{"compound": "KTlMgBr4", "space_group": "P2_1/m", "method": "r²SCAN+rVV10 shifted to the HSE06 gap", "n (E ∥ b, λ = 589 nm)": 1.85, "index of refraction at 589 nm approximately perpendicular to the bc-plane": 1.87, "589 nm refractive index for polarization 7° off the c-axis": 1.89}
{"compound": "cubic CsLiMoO4", "system": "hole-type charge carriers", "method": "r²SCAN + SOC", "maximum power factor divided by relaxation time at 300 K [×10¹⁰ W/(m K² s)]": 31, "maximum power factor divided by relaxation time at 600 K [×10¹⁰ W/(m K² s)]": 42, "maximum power factor divided by relaxation time at 900 K [×10¹⁰ W/(m K² s)]": 44}
{"compound": "Na3RuH7", "space_group": "P4_2/mnm", "method": "HSE", "high-frequency dielectric constant": 3.14, "refractive index n": 1.77, "birefringence Δn": 0.023, "reflectivity below the band gap": 0.078, "electronic polarizability [Å³ per formula unit]": 11.7}
{"compound": "CaPtGaSn", "space_group": "Cmc21", "method": "r²SCAN", "G [GPa]": 41.6, "elastic modulus (E) [GPa]": 105, "lateral contraction ratio ν": 0.26, "calculated density [g/cm³]": 8.46, "bulk modulus under hydrostatic loading [GPa]": 69.5, "universal anisotropy": 0.90}
{"compound": "NiAs-type MgTe", "space_group": "P6_3/mmc", "method": "r²SCAN+rVV10 and r²SCAN", "frequency of the most intense Raman mode [1/cm]": 95, "strongest Raman peak area as % of total spectral area": 100, "scattering efficiency of the strongest Raman line [×10⁻⁹ per cm per sr]": 52, "Raman efficiency summed over all modes [×10⁻⁹ per cm per sr]": 52, "mean optical dielectric constant": 7.60}
{"compound": "SrNiAs2", "space_group": "C2/c", "system": "germanium-for-arsenic substitution (GeAs) (4-fold site), sublattice concentration 1/16", "method": "r²SCAN", "unit cell dimension a [Å]": 4.388, "cell length b [Å]": 16.40, "lattice constant c [Å]": 4.434, "average bond length at the dopant site (4 nearest neighbors) [Å]": 2.437, "relative variation of the volume per atom [%]": -0.160}
{"compound": "Hf4Co7Si6", "space_group": "Im-3m", "method": "r²SCAN", "Vzz(Hf) [×10²¹ V/m²]": 38.6, "Hf-site field-gradient asymmetry parameter": 0.00, "absolute value of the nuclear quadrupole coupling constant of hafnium [MHz]": 3148, "highest-frequency Hf NQR line [MHz]": 674, "Vzz(Si) [×10²¹ V/m²]": 2.12, "Si-site field-gradient asymmetry parameter": 0.00}
{"compound": "Mo2AuC", "space_group": "P63/mmc", "system": "on the lattice of Nb2AuC", "method": "r²SCAN", "e-ph resistivity at 300 K (I ∥ ab) [μΩ-cm]": 58.86, "phonon-limited resistivity along the c axis at 300 K [μΩ-cm]": 67.81, "λ": 1.055, "electron mean free path λ (300 K) [nm]": 2.139}
{"compound": "CdTe(100) (F-43m) deposited on AgI(100) (F-43m), lattice match 2", "method": "HSE", "remark": "not checked against measurements", "valence-band edge of the film above that of the substrate [eV]": -0.11, "conduction-band edge of the film above that of the substrate [eV]": -1.08}
{"compound": "Lu2Ti2O7", "space_group": "C2/m", "method": "r²SCAN shifted to the HSE06 gap", "refractive index in the long-wavelength limit": 1.94, "high-frequency dielectric constant": 3.77, "real part of the complex refractive index at 589 nm": 1.98, "static electronic birefringence": 0.029, "birefringence Δn at 589 nm": 0.033, "Abbe number Vd": 35}
{"compound": "V2Fe3Zn2", "space_group": "Cmmm", "method": "r²SCAN + SOC", "orbital moment per V atom (M ∥ c) [Bohr magnetons]": -0.022, "V orbital moment for magnetization along the a axis [Bohr magnetons]": -0.023}
{"compound": "LaZn/GaN(0001) contact", "method": "r²SCAN", "interfacial energy [J/m2]": 0.22}
{"compound": "Cu4FeGe2S7", "space_group": "C2", "system": "S 2p3/2", "method": "HSE", "binding energy with respect to the top of the valence band [eV]": 161.48}
{"compound": "Na3Tl3MnCl8", "space_group": "R-3m", "method": "r²SCAN+U+rVV10", "Vzz(Mn) [×10²¹ V/m²]": 0.39, "Mn-site field-gradient asymmetry parameter": 0.00, "absolute value of the nuclear quadrupole coupling constant of manganese [MHz]": 3.12, "highest-frequency Mn NQR line [MHz]": 0.936}
{"compound": "spinel MnSc2S4", "system": "T/K = 300", "method": "r²SCAN", "phonon thermal conductivity [W/mK]": 9.0, "isotope-pure lattice thermal conductivity (LTC) [W/mK]": 9.0, "lattice contribution to the thermal conductivity with 100 nm grains [W/mK]": 4.4, "phonon thermal diffusivity [mm²/s]": 5.1, "isochoric heat capacity per unit volume [MJ/(m³ K)]": 1.76, "heat-capacity-weighted relative anharmonic linewidth (% of phonon frequency)": 1.3}
{"compound": "GeS2", "space_group": "I-42d", "system": "germanium-on-sulfur antisite (GeS), growth conditions most conducive to defect formation", "method": "r²SCAN with HSE06 band edges", "E_form at the VBM (q = +2) [eV]": -1.02, "E_form at the VBM (q = +1) [eV]": 0.51, "E_form at the VBM (q = 0) [eV]": 1.38, "E_form at the VBM (q = -1) [eV]": 4.01, "E_form at the VBM (q = -2) [eV]": 6.36}